First-principles data

| crystal | space group | system | functional | result |
|---|---|---|---|---|
| monoclinic Eu1 H6 K1 N3 | P21/c | - | DFT-r2SCAN | calculated bandgap energy 0.00 eV |
| rhombohedral Cs2 O12 Pa3 Re1 | R-3m | - | DFT-r2SCAN | mean Cs Bader volume 42.0 Å^3; mean Pa Bader volume 15.9 Å^3; mean Re Bader volume 8.6 Å^3; mean O Bader volume 17.1 Å^3 |
| La4Sn5Si2 | P2/m | - | DFT-r2SCAN | C11 99.8 GPa; C12 42.5 GPa; C13 43.4 GPa; C22 101 GPa; C23 43.7 GPa; C33 98.9 GPa |
| rhombohedral Co1 La2 Mn1 O6 | R-3 | (11-20) facet, O-terminated, with O and O beneath, from the bulk band edges | r²SCAN+U | surface EA 4.11 eV |
| rhombohedral Li4 S8 Tb1 Y3 | R-3m | - | DFT-r2SCAN | me* in the ab plane 0.46 m_e; effective mass of electrons along the crystallographic c axis 0.57 m_e |
| hexagonal Ga1 Ni1 Ti1 | P-6m2 | - | DFT-r2SCAN | worst-axis resistivity scaling figure of merit ρ0 × λ 17.1 ×10⁻¹⁶ Ω m²; spin polarization P of the electric current 4 % |
| YPdB4 | I4/mmm | - | DFT-r2SCAN | mean Bader charge on yttrium atoms 1.89 e; mean Bader charge on palladium atoms -0.48 e; mean Bader charge on boron atoms -0.35 e |
| cubic Ge1 Ni2 Zn3 | Fd-3m | (1 1 0) facet, Ni2Zn2Ge-terminated, with NiZn2 beneath | DFT-r2SCAN | workfunction 4.60 eV |